Calculated properties

We ran r²SCAN+rVV10 on SrAu4Zn2 (space group I4/mmm) and found that its unit-cell volume is 262.2 Å³, its number of formula units Z is 2 and its volume per atom is 18.73 Å³.

We ran r²SCAN+rVV10 on TlBa3US6 (space group R-3c) and found that its unit-cell volume (hexagonal axes, Z = 6) is 1920 Å³.

When TiNbMnFe (space group P4mm) is calculated with DFT (r2SCAN), the unit-cell volume (Z = 1) is 54.60 Å³ and the volume per atom is 13.65 Å³.

When NaRa2AmO6 (space group Fm-3m) is calculated with DFT (r2SCAN), the unit cell volume (40 atoms) is 640.0 Å³.